Calculated properties

compound & symmetry & case & theory & remark & result \\
\hline
indium sulfide & I4$_1$/amd & phosphorus substituting for sulfur ($\mathrm{P_{S}}$), Wyckoff position 16h (0, 0.02, 0.41) & hybrid DFT (HSE06) & - & transition level above valence band (+1/0) 0.29 eV; transition level below conduction band (+1/0) 1.57 eV; transition level above valence band (0/-1) 0.53 eV; transition level below conduction band (0/-1) 1.34 eV \\
wurtzite AlN & P63mc & Be on Al's site next to Hf on Al's site & DFT (r2SCAN) & at or just beyond a band edge in HSE06 & transition level above valence band (-1/-2) 5.33 eV \\
Te & R-3 & F on Te's site & r2SCAN+rVV10 with HSE06 band edges & - & transition level above valence band (+1/-1) 0.17 eV; transition level below conduction band (+1/-1) 0.72 eV \\
yttrium carbodiimide & R-3c & phosphorus substituting for nitrogen ($\mathrm{P_{N}}$) & r2SCAN with HSE06 band edges & further charges may be stable & transition level above valence band (0/-2) 4.57 eV; transition level below conduction band (0/-2) 0.65 eV; transition level above valence band (-2/-4) 5.03 eV; transition level below conduction band (-2/-4) 0.19 eV \\
yttrium oxytungstate & P2$_1$2$_1$2$_1$ & yttrium vacancy ($\mathrm{V_{Y}}$), Wyck. 4a, frac. coords. 0.02 0.1 0.47 & r2SCAN with HSE06 band edges & - & transition level above valence band (-2/-3) 2.12 eV; transition level below conduction band (-2/-3) 2.87 eV \\
AgScP$_2$S$_6$ & P-31c & nitrogen substituting for sulfur ($\mathrm{N_{S}}$) & r2SCAN+rVV10 with HSE06 band edges & further charges may be stable & transition level above valence band (0/-1) 0.87 eV; transition level below conduction band (0/-1) 2.09 eV \\
Cd3BeTe4 & P-43m & Te on Cd's site & r2SCAN+rVV10 with HSE06 band edges & further charges may be stable & transition level above valence band (+2/+1) 0.23 eV; transition level below conduction band (+2/+1) 1.87 eV; transition level above valence band (+1/0) 0.49 eV; transition level below conduction band (+1/0) 1.61 eV; transition level above valence band (0/-2) 1.34 eV; transition level below conduction band (0/-2) 0.76 eV \\
sodium monophosphide & P2$_1$2$_1$2$_1$ & hydrogen at an interstitial site ($\mathrm{H_{i}}$) & hybrid DFT (HSE06) & - & transition level above valence band (+1/-1) 1.04 eV; transition level below conduction band (+1/-1) 0.51 eV \\
tetragonal germanium dioxide & - & pair made of the germanium vacancy and arsenic substituting for germanium ($\mathrm{V_{Ge}}$–$\mathrm{As_{Ge}}$) & PBE0 & the host may rearrange around As_Ge–v_Ge(0); As_Ge–v_Ge can rearrange into a lower defect & transition level above valence band (0/-2) 1.88 eV \\
ordered Hf$_{0.5}$Zr$_{0.5}$O$_2$ & Pc & pair made of the zirconium vacancy and tungsten substituting for hafnium ($\mathrm{V_{Zr}}$–$\mathrm{W_{Hf}}$), chemically ordered alloy & DFT (r2SCAN) & the host may rearrange around W_Hf–v_Zr(+1); a level of W_Hf–v_Zr may be missing & transition level above valence band (+1/0) 0.78 eV \\
monoclinic sodium hexafluoroscandate & - & fluorine vacancy ($\mathrm{V_{F}}$), 4e site (0.15, 0.18, 0.45) & DD-RSH-CAM & - & transition level above valence band (+1/0) 10.87 eV; transition level below conduction band (+1/0) 3.06 eV; transition level above valence band (0/-1) 11.74 eV; transition level below conduction band (0/-1) 2.20 eV \\
amorphous In2O3 & - & interstitial C, mean over sites & hybrid DFT (HSE06) & this method failed its lab check; a learned potential made the glass; only 1 of 5 sites gave a value & transition level above valence band (0/-1) 3.67 eV; transition level below conduction band (0/-1) -1.47 eV; transition level above valence band (-1/-2) 2.96 eV; transition level below conduction band (-1/-2) -0.76 eV; transition level above valence band (+2/0) 2.86 eV; transition level below conduction band (+2/0) -0.67 eV \\
orthorhombic PdS2 & Pbca & interstitial H & r2SCAN+rVV10 with HSE06 band edges & - & transition level above valence band (+1/-1) 0.42 eV; transition level below conduction band (+1/-1) 0.43 eV \\
AlSnSbO$_6$ & P-31c & antimony vacancy ($\mathrm{V_{Sb}}$) & r2SCAN with HSE06 band edges & further charges may be stable & transition level above valence band (+3/+2) 0.64 eV; transition level below conduction band (+3/+2) 2.92 eV; transition level above valence band (+2/+1) 1.31 eV; transition level below conduction band (+2/+1) 2.25 eV; transition level above valence band (+1/0) 1.82 eV; transition level below conduction band (+1/0) 1.74 eV \\
Ta$_6$O$_{13}$(TeO$_3$)$_2$ & P6$_3$/m & antisite tellurium on the tantalum sublattice ($\mathrm{Te_{Ta}}$) & r2SCAN+rVV10 with HSE06 band edges & - & transition level above valence band (+1/-1) 2.54 eV; transition level below conduction band (+1/-1) 1.80 eV \\
KPt$_2$S$_3$ & R-3m & chlorine substituting for sulfur ($\mathrm{Cl_{S}}$) & hybrid DFT (HSE06) & - & transition level above valence band (+1/0) 1.13 eV; transition level below conduction band (+1/0) 0.98 eV; transition level above valence band (0/-1) 1.79 eV; transition level below conduction band (0/-1) 0.32 eV \\